First-principles data

[r2SCAN] NiSn4Y2 (#38): imaginary part of the interband dielectric function at 0.5 eV = 53, imaginary part of the interband dielectric function at 0.75 eV = 33, imaginary part of the interband dielectric function at 1 eV = 25, imaginary part of the interband dielectric function at 1.25 eV = 21, imaginary part of the interband dielectric function at 1.5 eV = 23, imaginary part of the interband dielectric function at 2 eV = 23
[r2SCAN] Co3SiTa2 (#194): imaginary part of the interband dielectric function at 3 eV = 20, imaginary part of the interband dielectric function at 5 eV = 10
[r2SCAN] Ni3Pt (#139): imaginary part of the interband dielectric function at 3 eV = 10, imaginary part of the interband dielectric function at 5 eV = 5.3
[r2SCAN] GaNi2Ti2 (#127): imaginary part of the interband dielectric function at 0.5 eV = 43, imaginary part of the interband dielectric function at 0.75 eV = 37, imaginary part of the interband dielectric function at 1 eV = 44, imaginary part of the interband dielectric function at 1.25 eV = 36, imaginary part of the interband dielectric function at 1.5 eV = 25, imaginary part of the interband dielectric function at 2 eV = 31
[r2SCAN] BePd2 (#139): imaginary part of the interband dielectric function at 0.5 eV = 24, imaginary part of the interband dielectric function at 0.75 eV = 25, imaginary part of the interband dielectric function at 1 eV = 19, imaginary part of the interband dielectric function at 1.25 eV = 18, imaginary part of the interband dielectric function at 1.5 eV = 17, imaginary part of the interband dielectric function at 2 eV = 15
[r2SCAN] Ag7In2Sr3 (#166): imaginary part of the interband dielectric function at 3 eV = 3.4, imaginary part of the interband dielectric function at 5 eV = 4.2
[r2SCAN] Ca2Ag4Al3 (Cmce): imaginary part of the interband dielectric function at 0.5 eV = 113, imaginary part of the interband dielectric function at 0.75 eV = 70, imaginary part of the interband dielectric function at 1 eV = 48, imaginary part of the interband dielectric function at 1.25 eV = 33, imaginary part of the interband dielectric function at 1.5 eV = 24, imaginary part of the interband dielectric function at 2 eV = 13
[r2SCAN] Al2AuPd4Y (#139): imaginary part of the interband dielectric function at 0.5 eV = 39, imaginary part of the interband dielectric function at 0.75 eV = 34, imaginary part of the interband dielectric function at 1 eV = 28, imaginary part of the interband dielectric function at 1.25 eV = 27, imaginary part of the interband dielectric function at 1.5 eV = 30, imaginary part of the interband dielectric function at 2 eV = 17
[r2SCAN+rVV10] CLa5Te4 (#79): imaginary part of the interband dielectric function at 0.5 eV = 19, imaginary part of the interband dielectric function at 0.75 eV = 7.4, imaginary part of the interband dielectric function at 1 eV = 4.1, imaginary part of the interband dielectric function at 1.25 eV = 2.9, imaginary part of the interband dielectric function at 1.5 eV = 2.1, imaginary part of the interband dielectric function at 2 eV = 4.1
[r2SCAN] Mg2Pd3Pt (Cmmm): imaginary part of the interband dielectric function at 3 eV = 10, imaginary part of the interband dielectric function at 5 eV = 5.4
[r2SCAN] P4TiW3 (#6): imaginary part of the interband dielectric function at 3 eV = 13, imaginary part of the interband dielectric function at 5 eV = 13
[r2SCAN] Ti2NbIn (Cmcm): imaginary part of the interband dielectric function at 3 eV = 18, imaginary part of the interband dielectric function at 5 eV = 7.5